| Compound | Space group | Method | Volume of the conventional unit cell (Z = 4) [Å³] | Volume per atom [Å³] |
|---|---|---|---|---|
| LuAg2Al | Fm-3m | r2SCAN+SOC | 299.6 | 18.73 |